formula	space group	functional	remark	result
MgCo2Be8Si	R3m	DFT (r2SCAN)	-	net moment 0.00 μB/formula unit
CuFeF6	P2/c	DFT (PBE)	-	magnetic moment 0.00 μB per formula unit
Mn2Fe5Ni	P4mm	DFT (PBEsol)	another spin order may be lower	total spin moment 14.68 μB per formula unit
Sr2IrSbO6	P21/c	DFT (r2SCAN)	-	net magnetic moment 0.00 μB per formula unit